r²SCAN run on Zr₆RuBi₂ (P6̄2m) finished: B0 = 113 GPa
r²SCAN run on Cu₃Au₂Zn₃ (Pmmm) finished: ratio of absorption cross-section to particle volume for a small sphere suspended in water at wavelengths of 400 to 700 nm = 22 μm²/μm³, ratio of absorption cross-section to particle volume for a small sphere suspended in water at wavelengths of 700 to 1350 nm = 0.80 μm²/μm³